First-principles data

monoclinic C₁₁H₁₃Cl₂N₃O₈ (P2₁)
functional: r²SCAN+rVV10
energy above hull: 630 meV/atom
cohesive energy: 4.33 eV/atom
density: 1.74 g/cm³